formula, symmetry, functional, result
SnPt2Se6, R-3, rev-vdW-DF2, "volume of the conventional unit cell (hexagonal axes, Z = 3) 624.4 Å³"
CdZnO2, P3m1, GGA-PBE, cell volume V 115.9 Å³; number of formula units Z 2
LiCu4Al, F-43m, r²SCAN, volume of the unit cell 312.0 Å³; number of atoms in the cell 24; volume per atom 13.00 Å³
vacancy-ordered double perovskite Cs2TeCl6, -, GGA-PBEsol, conventional cell volume (Z = 4) 1138 Å³